formula	space group	case	method	SCPH phonon entropy Sph(300 K) from an ML potential with an r²SCAN correction [J/(mol K)]	dynamical stabilization temperature (SCPH, r2SCAN-corrected potential) [K]	anharmonicity measure σ^A at 300 K without zero-point motion (SCPH, r2SCAN-corrected potential)
monoclinic GeIrSe	P2₁/c, monoclinic	temperature: 300	self-consistent phonons (a learned potential corrected by r2SCAN+rVV10, on DFT's structure as the potential relaxed it when warm)	89.7	0.0	0.13